Simulation summary

Calculations on rhombohedral TiF₃ (R3̄c, no. 167) with rev-vdW-DF2 yield a volume of the conventional unit cell (hexagonal axes) of 362.9 Å³, a number of atoms in the cell of 24 and a volume per atom of 15.12 Å³.
With r2SCAN, we obtain for VCuZn6 (P4/mmm) a unit cell volume (8 atoms) of 107.2 Å³.